First-principles data

PbSc2O4 (Cmcm)
functional: PBEsol
volume of the unit cell: 357.3 Å³
number of atoms in the cell: 28

TiSnPtS6 (R3)
functional: r²SCAN+D3(BJ)+SOC
volume of the unit cell (hexagonal axes): 561.2 Å³
number of atoms in the cell: 27

PtAl3 (Pnma)
functional: PBEsol
volume of the unit cell (16 atoms): 259.5 Å³

KAgMgTe2 (I-4m2)
functional: r²SCAN+rVV10
volume of the unit cell (10 atoms): 302.5 Å³

La2BiSb (P4/mmm)
functional: r2SCAN
volume of the unit cell (4 atoms): 144.5 Å³

Ni7GaAs2 (I4/mmm)
functional: SCAN
volume of the unit cell: 241.7 Å³
number of atoms in the cell: 20

Ba3ZrTi2O9 (Cmm2)
functional: PBEsol
volume of the unit cell: 401.4 Å³
number of formula units Z: 2

Sr6Se3TeS2 (C2/m)
functional: r2SCAN
volume of the unit cell: 741.6 Å³
number of formula units Z: 2
volume per atom: 30.90 Å³

ceria (CeO2) (Fm-3m)
functional: PBE
volume of the unit cell (12 atoms): 163.1 Å³
volume per atom: 13.59 Å³

ScLaYAg (P4mm)
functional: r2SCAN
remark: doubtful: it relaxed to a cell whose proportions differ from the given one's by over 8%
volume of the unit cell (Z = 1): 110.5 Å³
volume per atom: 27.61 Å³

AgCuAl2 (P-6m2)
functional: SevenNet-0 (machine-learned potential)
volume of the unit cell (4 atoms): 62.21 Å³

Ru4NiRh3Co6 (Pm)
functional: SevenNet-l3i5 (machine-learned potential)
volume of the unit cell: 177.6 Å³
number of atoms in the cell: 14